Simulation summary

Task: estimate the r²SCAN+rVV10 result for a-BSiZrON (17.2 at.% B, 12.2 at.% Si, 8.8 at.% Zr, 49.4 at.% O and 12.3 at.% N) (remark: a learned potential made the glass).
Answer: density 3.080 g/cm³, Young's modulus 75.564 GPa, mean coordination of the cations 3.952, mean bond length 1.720 Å and formation energy -2.525 eV/atom

Task: estimate the r²SCAN with HSE06 band edges result for the point defect C_O in γ-WO3 (Wyckoff 4e, fractional coordinates (0.22, 0.04, 0.51), defect formation energy minimized over allowed chemical potentials).
Answer: formation energy with Fermi level at valence band top (charge +4) -7.46 eV

Task: estimate the DD-RSH-CAM result for the point defect Zn_S in orthorhombic Sr2ZnS3 [Pnma] (on the 4c site with fractional coordinates (0.01, 0.25, 0.4)).
Answer: transition level above valence band (+2/+1) 2.07 eV, transition level below conduction band (+2/+1) 2.00 eV, transition level above valence band (+1/0) 2.56 eV, transition level below conduction band (+1/0) 1.51 eV, transition level above valence band (0/-1) 3.30 eV and transition level below conduction band (0/-1) 0.77 eV

Task: estimate the r2SCAN meta-GGA result for monoclinic ordered CuAlSe1.5S0.5 [C2].
Answer: rms displacement along one axis at 0 K (Cu) 0.054 Å, rms displacement along one axis at 0 K (Al) 0.052 Å, rms displacement along one axis at 0 K (Se) 0.042 Å and rms displacement along one axis at 0 K (S) 0.050 Å

Task: estimate the PET-OMAD-S (machine-learned potential) result for tetragonal MoZn2Al [P4/mmm] (under +1.5% shear between [100] and [001]).
Answer: lowest optical phonon at the zone centre (negative if imaginary) 169.7 cm⁻¹

Task: estimate the HSE06 + spin-orbit coupling result for holes in rhombohedral ZrSe2 [R-3m].
Answer: highest power factor over relaxation time (300 K) 7.1 ×10¹⁰ W/(m K² s), highest power factor over relaxation time (600 K) 20 ×10¹⁰ W/(m K² s) and highest power factor over relaxation time (900 K) 35 ×10¹⁰ W/(m K² s)

Task: estimate the r2SCAN meta-GGA result for L12 Ni3Sn (300 K).
Answer: cubic forces at classical thermal displacements percent of harmonic 16, four phonon percent of heat carrying phonons scattering 11 and tunnelling percent of conductivity 2

Q: What does r²SCAN+D3(BJ) give for monoclinic C2H5N7O4 [P2_1/c] (under an applied pressure of 1.5 GPa)?
A: The lattice constant a is 7.668 Å, the lattice constant b is 9.757 Å, the lattice constant c is 8.292 Å, the density is 2.046 g/cm³, the mean distance to the nearest neighbour is 1.178 Å and the shortest distance from N to its first shell of neighbours is 1.023 Å.

Task: estimate the HSE06 hybrid DFT result for orthorhombic NiSbS [Pmn2_1].
Answer: sizes of the largest moments within atomic spheres (Ni) 1.02 μB

Q: What does HISS give for orthorhombic MgVO3 [Cmcm] (+0.8% biaxial strain parallel to (100))?
A: The lowest optical phonon at the zone centre (negative if imaginary) is 109.6 cm⁻¹.

Q: What does r2SCAN meta-GGA give for ScNbGaC [P-6m2]?
A: The field gradient Vzz (Sc) is 1.11 ×10²¹ V/m², the field gradient's asymmetry (Sc) is 0.00, the quadrupole coupling size (Sc) is 5.91 MHz, the highest NQR line (Sc) is 1.27 MHz, the field gradient Vzz (Nb) is 2.91 ×10²¹ V/m² and the field gradient's asymmetry (Nb) is 0.00.

Task: estimate the r2SCAN meta-GGA result for amorphous Ge-doped TeO2 (22 cation % Ge) (remark: a learned potential made the glass).
Answer: static dielectric constant 16.393

Task: estimate the r2SCAN meta-GGA result for monoclinic Y8NiSn2 [C2/m].
Answer: permittivity at 633 nm (ε1) -0.21 and permittivity at 633 nm (ε2) 15

Task: estimate the DFT (PBEsol) result for SrLa2S2H4 [I4/mmm].
Answer: lowest optical phonon at the zone centre (negative if imaginary) 74.83 cm⁻¹, mean electronic relative permittivity 6.550 and long-wavelength refractive index (mean over directions) 2.559

Q: What does r2SCAN meta-GGA give for tetragonal Ti4CrZn3 [P4/mmm]?
A: The formation energy is -0.2 eV/atom.

Q: What does DFT (PBEsol) give for trigonal InGaAlN3 [P3m1] (-3% biaxial strain parallel to (11-20))?
A: The energy relative to the unstrained cell is 25.19 meV/atom and the mean in-plane stress, positive in tension is -10.81 GPa.

Task: estimate the MACE-MPA-0 (machine-learned potential) result for rhombohedral Cu2SnSb [R-3m].
Answer: volume 20 Å³/atom

Q: What does r2SCAN meta-GGA give for tetragonal TaRh4 [I4/mmm]?
A: The volume is 14 Å³/atom.

Q: What does r2SCAN meta-GGA give for orthorhombic RbNbO(SO4)2 [Pnma]?
A: The electrons per atom (filled shells, Rb 4p) is 6.0, the band centre from the valence band top (filled shells, Rb 4p) is -7.85 eV, the electrons per atom (filled shells, Nb 4d) is 2.6, the band centre from the valence band top (filled shells, Nb 4d) is -3.57 eV, the electrons per atom (filled shells, S 3p) is 1.2 and the band centre from the valence band top (filled shells, S 3p) is -6.05 eV.

Task: estimate the r2SCAN meta-GGA result for tetragonal LaY2Au2 [P4/mbm].
Answer: nearest neighbours (Au–Au) 3.01 Å, nearest neighbours (Y–Au) 3.08 Å and nearest neighbours (La–Au) 3.23 Å

Q: What does MACE-MPA-0 (machine-learned potential) give for the point defect V_Mn (q = 0) (site 3 of 4) in rhombohedral Hf3NbMn8 [R3m] (36-atom supercell, elemental reference states)?
A: The formation energy is 2.7 eV.

Q: What does r2SCAN meta-GGA give for orthorhombic CoPd2Pt5 [Fmmm]?
A: The formation energy is -0.1 eV/atom.

Task: estimate the r2SCAN meta-GGA result for MoNi9Zn2 [P4/mmm].
Answer: spin polarisation of the current, negative for the minority spin 0.00 %, lowest plasma frequency of any direction 1.11 eV, highest plasma frequency of any direction 2.93 eV, resistivity times mean free path 21.9 10⁻¹⁶ Ω m², resistivity times mean free path, along the best axis 15.3 10⁻¹⁶ Ω m² and resistivity times mean free path, along the worst axis 157.5 10⁻¹⁶ Ω m²

Q: What does r2SCAN meta-GGA give for monoclinic KHoBeF6 [P2_1/m]?
A: The electronic permittivity is 2.13, the ionic permittivity is 4.93, the refractive index is 1.46, the birefringence is 0.019, the reflectance below the gap is 0.035 and the electronic polarisability is 7.57 Å³ per formula unit.

Q: What does r2SCAN meta-GGA give for orthorhombic SrCu2SiTe4 [I222]?
A: The density is 5.266 g/cm³, the mean distance to the nearest neighbour is 2.623 Å, the lattice constant a is 7.025 Å, the lattice constant b is 7.914 Å, the lattice constant c is 8.543 Å and the mean distance from the Cu site to its 5 nearest neighbours is 2.830 Å.

Q: What does r²SCAN+U give for monoclinic NiTaO4 [P2/c]?
A: The vibrational free energy (50 K) is 70 meV/atom, the vibrational free energy (100 K) is 69 meV/atom, the vibrational free energy (200 K) is 61 meV/atom, the vibrational free energy (298 K) is 47 meV/atom, the vibrational free energy (600 K) is -33 meV/atom and the vibrational free energy (1000 K) is -195 meV/atom.

Task: estimate the DFT (PBEsol) result for cubic NaClO3.
Answer: elastic constant C33 49.8 GPa, elastic constant C44 11.8 GPa and elastic constant C66 11.8 GPa
In the lab, it shows a C44 of 11.6 GPa (cubic, single crystal, 298 K).

Task: estimate the r2SCAN meta-GGA result for orthorhombic In3AsO7 [C222_1].
Answer: mean Bader basin volume (In) 11.6 Å³, mean Bader basin volume (As) 5.8 Å³ and mean Bader basin volume (O) 12.0 Å³

Q: What does r²SCAN and HSE06 give for monoclinic Y5Ru2O12 [C2/m]?
A: The static dielectric constant is 15.

Task: estimate the r²SCAN+D4 result for the (11-20) rhombohedral ordered LiMg0.5Zn0.5N surface [R3m] (film 3.5 angstroms in thickness).
Answer: surface electron affinity 2.1 eV

Q: What does r2SCAN meta-GGA give for triclinic LiNpO2(PO4) [P-1]?
A: The volume is 13 Å³/atom.

Task: estimate the r²SCAN with HSE06 band edges result for N on O's site in rutile GeO2 [P42/mnm] (in the growth that favours it most).
Answer: formation energy with Fermi level in mid gap 2.58 eV